DFT results

[r2SCAN] Bi1 Pb2 Rb1 Se4 (R-3m, #166): conventional cell volume (hexagonal axes, 24 atoms) = 752.2 Å³, volume per atom = 31.34 Å³
[r2SCAN] Tm3O4F (C2/m): volume of the unit cell (32 atoms) = 405.4 Å³
[rev-vdW-DF2] Se2 Te1 (C2/m, #12): unit cell volume (Z = 2) = 191.7 Å³
[HISS] In1 Sc1 Zr1 (Cmcm, #63) (remark: doubtful: a missing or small moment may come from starting with too little spin, or none): unit cell volume = 270.7 Å³, number of formula units Z = 4
[r2SCAN+SOC] CaHfNb2B8 (Immm): unit cell volume = 237.2 Å³, number of formula units Z = 2
[r2SCAN+U] Al5 As9 B3 Fe1 O36 (C2, #5): unit-cell volume (Z = 2) = 1360 Å³
[PBE] Au1 O2 Y1 (P6_3/mmc, #194): unit cell volume = 134.6 Å³, number of atoms in the cell = 8
[r2SCAN+D3(BJ)] Mo4 S1 Se7 (P3m1, #156): conventional cell volume = 241.4 Å³, number of atoms in the cell = 12
[PET-OMAD-S (machine-learned potential)] NiAs-type TiTe: volume of the unit cell (4 atoms) = 81.91 Å³
[PBE] Al1 In1 O6 Sc1 Y1 (R3, #146): unit cell volume (hexagonal axes, 30 atoms) = 362.5 Å³
[PBEsol] Ca2 Co1 In4 Ni1 (Amm2, #38): unit cell volume (Z = 2) = 330.8 Å³
[r2SCAN] Al2RhSe5 (C2/m): conventional cell volume (32 atoms) = 712.0 Å³, volume per atom = 22.25 Å³